crystal, symmetry, system, method, volume [Å³/atom]
Rb4NpPu3O8, R-3m, -, r2SCAN, 18.5
Sn2Zn3O5, R3m, -, HSE06, 14.9
LaCoSn6, P4/mmm, 1.5 GPa, HSE06, 25.5
Zn(NH3)2(NH2)Br, P2_1/c, -, r2SCAN+rVV10, 10.4